Crystal; Symmetry; Functional; Mean lattice thermal conductivity at 300 K [W/(m K)]; Lattice thermal conductivity across the c axis at 300 K [W/(m K)]; Lattice thermal conductivity along the c axis at 300 K [W/(m K)]; Mean lattice thermal conductivity at 300 K with a single isotope of each element [W/(m K)]
NaInSe2; P-3m1; PET-OMat-S (machine-learned potential); 1.425; 1.689; 0.896; 1.429